{"compound": "Co4N", "space_group": "Pm-3m", "method": "DFT-r2SCAN", "spontaneous magnetization [T]": 1.58, "degree of spin polarisation at the Fermi energy [%]": -78}